Simulation summary

DFT-PBEsol predicts that monoclinic Zn5MgS4Te2 (space group Cm) (remark: doubtful) has a hole effective mass (harmonic mean over directions) of 0.516 m0.
r2SCAN+D3(BJ)-ATM gives monoclinic C10H8I2N2Pt (space group C2/c) (external pressure of 1 GPa) a hole effective mass (harmonic mean over directions) of 2.514 m0.